DFT results

- Ga2ZnAu4Ca in R-3m, no. 166: DFT (r2SCAN) imaginary part of the interband dielectric function at 3 eV 9.6, imaginary part of the interband dielectric function at 5 eV 4.4
- Zn6Au3Y2 in P-62m, no. 189: DFT (r2SCAN) imaginary part of the interband dielectric function at 3 eV 7.1, imaginary part of the interband dielectric function at 5 eV 6.1
- NbRh2Al3 in P4/mmm: DFT (r2SCAN) imaginary part of the interband dielectric function at 0.5 eV 48, imaginary part of the interband dielectric function at 0.75 eV 35, imaginary part of the interband dielectric function at 1 eV 32, imaginary part of the interband dielectric function at 1.25 eV 27, imaginary part of the interband dielectric function at 1.5 eV 26, imaginary part of the interband dielectric function at 2 eV 18
- AlFe6Ti in P4/mmm, no. 123: DFT (r2SCAN) imaginary part of the interband dielectric function at 3 eV 16, imaginary part of the interband dielectric function at 5 eV 6.9